B2 MnNi was studied in CHGNet 0.3.0 (machine-learned potential), where its volume of the unit cell equals 24.79 Å³ and its number of formula units Z equals 1.
Nd5GeSe4 in No. 87 was studied in DFT (r2SCAN), where its unit cell volume (Z = 2) equals 541.4 Å³.
Within DFT-PBEsol, Ga6SbBi5 in No. 8 is found to have a conventional cell volume (24 atoms) of 746.7 Å³.
Within DFT-PBEsol, zinc-blende CdSe in No. 216 is found to have a conventional cell volume of 225.8 Å³, a number of atoms in the cell of 8 and a volume per atom of 28.22 Å³.
PdAuAgIn in No. 166 was studied in MACE-MPA-0 (machine-learned potential), where its volume of the conventional unit cell (hexagonal axes, 24 atoms) equals 433.4 Å³ and its volume per atom equals 18.06 Å³.
Within DFT-PBE, ZrTiAs in No. 139 is found to have a cell volume V (12 atoms) of 213.7 Å³.
Within DFT-PBEsol, MgCo6Ge2Si4 in P6/mmm is found to have a unit cell volume of 154.7 Å³ and a number of atoms in the cell of 13.
Within PET-OMat-S (machine-learned potential), Co2Pd2Cu in No. 107 is found to have a unit cell volume of 129.1 Å³ and a number of atoms in the cell of 10.